With r2SCAN+rVV10 shifted to the HSE06 gap, we obtain for ordered In$_{0.125}$Ga$_{0.875}$Sb (F-43m) a long-wavelength refractive index of 3.76, an ε$_{∞}$ of 14.1, a real refractive index (589 nm) of 5.28, a direct optical absorption onset E$_{onset}$ at 1 μm⁻¹ of 0.69 eV, a calculated energy difference ΔE (absorption onset minus band gap) of 0.07 eV and a direct optical absorption onset E$_{onset}$ at 10 μm⁻¹ of 1.92 eV. With r2SCAN+rVV10 with HSE06 band edges, we obtain for antisite P on the Zn sublattice in Rb$_{2}$Zn$_{2}$AsP (P-6m2) (Wyckoff position 1c at (1/3, 2/3, 0)) (remark: further charges may be stable) an ε(+1/0) − E$_{v}$ of 0.44 eV, a donor ionization energy (+1/0) of 0.74 eV, an acceptor ionization energy (0/-1) of 0.92 eV and an E$_{c}$ − ε(0/-1) of 0.26 eV. Calculations on Zr$_{2}$CoP (Amm2) with r2SCAN yield a Zr 4d PDOS at E$_{F}$ (states/eV/Zr atom) of 0.73, a Co 3d PDOS at E$_{F}$ (states/eV/Co atom) of 0.70 and a P 3p PDOS at E$_{F}$ (states/eV/P atom) of 0.056. With r2SCAN, we obtain for NaErS$_{2}$ (R-3m) (at T = 300 K) a median v$_{g}$ of heat-carrying phonons along the κ$_{max}$ direction of 1.6 km s⁻¹ and a τ$_{median}$ of heat carriers along the axis of largest κ of 8.8 ps. With r2SCAN, we obtain for Sc$_{2}$ZrGa$_{4}$ (I4/mmm) a bulk resistivity times mean free path along the axis where the product is largest of 13.2 ×10⁻¹⁶ Ω m². With r2SCAN+U, we obtain for ZnFeF$_{5}$ (P2$_{1}$/c) a band gap pressure coefficient of -101 meV/GPa, a calculated hydrostatic deformation potential of the gap (dE_g/dlnV) of 2.47 eV, a calculated logarithmic volume derivative of the minimum direct bandgap of 2.45 eV, a volume scaling exponent of the magnetic moment of -0.09 and an inverse volume compressibility of 24.4 GPa. With r2SCAN, we obtain for Cd$_{2}$ZnTe$_{3}$ (Imm2) a K$_{0}$ of 43 GPa. Calculations on Sc$_{5}$ZrSb$_{6}$ (C2/m) with r2SCAN+rVV10 yield a formation energy per atom of -1.1 eV/atom. Calculations on Na5I4Cl (I4/mmm) with r2SCAN shifted to the HSE06 gap + SOC yield a direct optical absorption onset E$_{onset}$ at 1 μm⁻¹ of 4.52 eV, a calculated energy difference ΔE (absorption onset minus band gap) of 0.08 eV, a direct optical absorption onset E$_{onset}$ at 10 μm⁻¹ of 5.81 eV, an α at 589 nm (direct transitions only) of 0.00 per μm and a limiting efficiency of a 0.5-micrometre-thick solar cell based on the direct absorption spectrum of 0.0 %. With r2SCAN, we obtain for LiCo$_{2}$Ni$_{8}$ (C2/m) a maximum local moment m$_{max}$ of 2.01 Bohr magnetons, a μ_0M_s of 0.92 T, an abs((N_↑ − N_↓)/(N_↑ + N_↓)) at E$_{F}$ of 65 % and a FM stabilisation energy against the most favourable competing order of 36 meV per magnetic atom. Calculations on I-42d ZnGeP2(110) on F-43m CuCl(110) with r2SCAN+rVV10 yield an ideal work of separation of 1.08 J m⁻², a shortest interatomic distance across the interface of 2.17 angstrom and a dipole at the interface of 0.12 eV. With r2SCAN, we obtain for Ba$_{3}$Al$_{2}$WO$_{9}$ (P-3m1) a lowest optical phonon frequency at Γ (imaginary shown as negative) of 92.07 cm-1. Calculations on chalcopyrite CdGeAs$_{2}$ with BEEF-vdW yield a formation energy per atom of -0.1 eV/atom. When it is measured, the formation enthalpy is -64.8 kJ/mol. With r2SCAN, we obtain for Ca$_{3}$LaPd$_{2}$ (Pmc2$_{1}$) an average net Bader charge per Ca atom of 1.22 e, an average net Bader charge per La atom of 1.13 e and an average net Bader charge per Pd atom of -2.39 e. With r2SCAN, we obtain for MgGeB$_{2}$O$_{6}$ (C2/c) a G of 118 GPa, a Young's modulus of 295 GPa, a Poisson's ratio ν of 0.25, a density ρ of 4.09 g/cm3, an inverse volume compressibility of 192 GPa and a universal anisotropy factor A$_{U}$ of 0.39. Calculations on V2Mo4Al3C3 (C2/c) with r2SCAN yield a V 3d PDOS at E$_{F}$ (states/eV/V atom) of 1.44, a Mo 4d PDOS at E$_{F}$ (states/eV/Mo atom) of 1.16, an Al 3p PDOS at E$_{F}$ (states/eV/Al atom) of 0.11 and a C 2p PDOS at E$_{F}$ (states/eV/C atom) of 0.059. With r2SCAN, we obtain for La$_{2}$Pt$_{6}$SiB (I4mm) an elastic constant C$_{11}$ of 234 GPa, an elastic constant C$_{12}$ of 118 GPa, an elastic constant C$_{13}$ of 129 GPa, an elastic constant C$_{33}$ of 243 GPa, an elastic constant C$_{44}$ of 60.3 GPa and an elastic constant C$_{66}$ of 49.5 GPa. With r2SCAN, we obtain for Hf$_{2}$TiIn (P4/mmm) an In 5p orbital occupancy per atom of 2.5 and an occupied In 5p band center relative to the Fermi level of -2.79 eV. Calculations on K$_{3}$Er$_{2}$SbTe$_{6}$ (C2/m) with r2SCAN+rVV10 yield an electron density-of-states effective mass of 3.3 m_e, an effective DOS N$_{c}$ (T = 300 K) of 1.5e+20 per cm³, an energy of the next conduction band above the lowest one of 0.03 eV, a valence-band hole effective mass of 1.2 m_e, a hole DOS effective mass of 4.8 m_e and an effective density of states in the valence band at room temperature of 2.7e+20 per cm³. With r2SCAN, we obtain for Sb$_{2}$O$_{2}$S (Pnnm) an average electronic part of the relative permittivity of 9.861 and an isotropically averaged refractive index n(λ → ∞) of 3.140. With r2SCAN, we obtain for cubic BaSnO3 (Pm-3m) an O 2p orbital occupancy per atom of 5.2 and a mean energy of the filled oxygen 2p states measured from the valence band edge of -1.69 eV. With r2SCAN+rVV10, we obtain for InBr (010) with a trigonal SiO$_{2}$ (10-11) overlayer, coincidence cell 2 a shortest interatomic distance across the interface of 2.10 angstrom. With r2SCAN, we obtain for a neutral Cu vacancy in Ba2CuGeSi2 (Fmmm) (24-atom cell) an average outward movement of the atoms coordinating the defect site of 0.105 angstrom and a maximum atomic displacement in the host lattice of 0.125 angstrom. Calculations on NaPuP2O8 (C2/m) with r2SCAN shifted to the HSE06 gap yield a refractive index n for 589 nm light polarised at 36° to the c axis of 2.06, an index of refraction at 44° to the a-axis for a wavelength of 589 nm of 2.17 and a n(589 nm) at 29° from the b axis of 2.43.